DFT results

InGaZnO4 (P2/m), Mg on Zn's site next to a vacancy of In, an ordered alloy / DFT-r2SCAN (remark: Mg_Zn–v_In(-2) can rearrange into a lower defect; Mg_Zn–v_In can rearrange into a lower defect) / metastable (-1/-2) defect level above the top of the valence band 0.42 eV
Bi4As3 (No. 166) / r²SCAN+rVV10 / imaginary part of the interband dielectric function at 3 eV 5.4 / imaginary part of the interband dielectric function at 5 eV 2.1